Calculated properties

Q: What does PET-OMat-S (machine-learned potential) give for trigonal Co3Fe2Ge [No. 164]?
A: The GH is 71.59 GPa, the VRH-averaged elastic modulus E is 188.0 GPa, the elastic constant C11 is 294.7 GPa, the elastic constant C12 is 118.2 GPa, the elastic constant C13 is 92.28 GPa and the elastic constant C33 is 316.6 GPa.

Task: estimate the DFT-r2SCAN result for tetragonal Ga5P3As2 [No. 119].
Answer: GH 54.20 GPa, VRH-averaged elastic modulus E 133.3 GPa, elastic constant C11 163.9 GPa, elastic constant C12 26.56 GPa and elastic constant C13 56.51 GPa